Simulation summary

rMS-RPBEl gives tetragonal HfTaW3 (I4mm) (on the lattice of TaNbW3) a theoretical band gap of 0.00 eV.

DFT (r2SCAN) gives cubic AgRhRuZr (F-43m) an energy of formation of -0.17 eV/atom.

r2SCAN+rVV10 predicts that monolayer phosphorene contacted by Mg (0001) has a unrelaxed work of separation of 0.768 J/m², a spacing of 2.644 Å, a work function of the contact of 3.841 eV and a change of vacuum level on adding the sheet of 0.653 eV.

DFT (r2SCAN) gives YAg6Zn6 (Immm) an elastic constant (C44) of 21.5 GPa, an elastic constant (C55) of 21.9 GPa and an elastic constant (C66) of 23.9 GPa.

DFT (r2SCAN) predicts that NbWMn2 (Fm-3m) has a density of 11.74 g/cm³, a mean distance to the nearest neighbour of 2.609 Å, a lattice constant a of 6.024 Å and a mean distance from the Mn site to its 8 nearest neighbours of 2.609 Å.

DFT (PBEsol) predicts that tetragonal MgNb2Rh3 (P4/mmm) has a lowest optical phonon at the zone centre (negative if imaginary) of 85.98 cm⁻¹.

DFT (r2SCAN) predicts that cubic Dy4InNi (F-43m) (remark: 4f moments left out) has a net moment of 0.00 μB/atom.

DFT (r2SCAN) predicts that monoclinic AlCuS3Sr (P2_1/m) has a quadrupole coupling size (Cu) of 6.35 MHz, a highest NQR line (Cu) of 3.52 MHz, a field gradient Vzz (Al) of -1.63 ×10²¹ V/m², a field gradient's asymmetry (Al) of 0.29, a quadrupole coupling size (Al) of 5.79 MHz and a highest NQR line (Al) of 1.71 MHz.